DFT results

## In<sub>2</sub>HfBr<sub>6</sub> in R-3, #148
r2SCAN+rVV10 results
energy above hull: 5 meV/atom
cohesive energy: 3.56 eV/atom
density: 5.19 g/cm³
formation energy with spin-orbit coupling: -1.230 eV/atom

## ordered K<sub>1.5</sub>Na<sub>0.5</sub>NO<sub>3</sub> in P-3m1, #164
DFT (r2SCAN) results
energy above hull: 44 meV/atom
cohesive energy: 3.59 eV/atom
density: 2.41 g/cm³

## LaCeO<sub>2</sub>Cl<sub>2</sub> in P4mm, #99
r2SCAN+U results
energy above hull: 1 meV/atom
density: 5.45 g/cm³

## double perovskite Ca<sub>2</sub>FeIrO<sub>6</sub>
r2SCAN+U results
energy above hull: 3 meV/atom
density: 6.20 g/cm³
formation energy with spin-orbit coupling: -2.175 eV/atom

## LiLaNp<sub>2</sub>O<sub>8</sub> in Cmmm, #65
r2SCAN+U results
energy above hull: 56 meV/atom
density: 7.03 g/cm³

## SnH2I2 in C2/m
r2SCAN+rVV10 results
energy above hull: 65 meV/atom
cohesive energy: 2.46 eV/atom
density: 3.87 g/cm³
formation energy with spin-orbit coupling: -0.240 eV/atom

## HgUCl<sub>4</sub> in C2/c, #15
r2SCAN+rVV10 results
energy above hull: 141 meV/atom
cohesive energy: 3.70 eV/atom
density: 4.85 g/cm³
formation energy with spin-orbit coupling: -1.685 eV/atom

## CuMg<sub>3</sub>Cl<sub>8</sub> in C2/m, #12
r2SCAN+rVV10 results
energy above hull: 18 meV/atom
cohesive energy: 3.53 eV/atom
density: 2.68 g/cm³

## EuAgMo2O8 in I-4
DFT (r2SCAN) results
energy above hull: 0.0 meV/atom
cohesive energy: 5.45 eV/atom
density: 6.08 g/cm³

## Al<sub>2</sub>GeO<sub>5</sub> in Cmcm, #63
DFT (r2SCAN) results
energy above hull: 58 meV/atom
cohesive energy: 5.86 eV/atom
density: 4.35 g/cm³

## C<sub>16</sub>H<sub>36</sub>Ag<sub>2</sub>N<sub>8</sub>O<sub>8</sub> in P-1, #2
r2SCAN+rVV10 results
energy above hull: 182 meV/atom
cohesive energy: 4.27 eV/atom
density: 2.03 g/cm³

## NiPO₄ (nickel(III) phosphate) in P2₁/c, #14
r2SCAN+U results
energy above hull: 207 meV/atom
density: 2.79 g/cm³

## BiAlO4 in Cmmm
DFT (r2SCAN) results
energy above hull: 104 meV/atom
cohesive energy: 4.71 eV/atom
density: 7.44 g/cm³
formation energy with spin-orbit coupling: -1.760 eV/atom

## La(SH)<sub>2</sub>Br in P2<sub>1</sub>/m, #11
DFT (r2SCAN) results
energy above hull: 0.0 meV/atom
cohesive energy: 3.97 eV/atom
density: 3.81 g/cm³

## C<sub>15</sub>H<sub>20</sub>N<sub>4</sub> in C2/m, #12
r2SCAN+rVV10 results
energy above hull: 217 meV/atom
cohesive energy: 4.65 eV/atom
density: 1.48 g/cm³

## C<sub>14</sub>H<sub>12</sub>BrNO in P2<sub>1</sub>, #4
r2SCAN+rVV10 results
energy above hull: 219 meV/atom
cohesive energy: 5.09 eV/atom
density: 1.71 g/cm³